Computed values

crystal & symmetry & functional & formation energy relative to the convex hull [meV atom⁻¹] & cohesive energy of the solid [eV per atom] & crystal density [g/cm3] & ΔH_f (incl. SOC) [eV per atom] \\
\hline
monoclinic sodium plutonium chloride (NaPuCl5) & C2/c & r2SCAN+rVV10 & 22 & 3.76 & 3.88 & -2.145 \\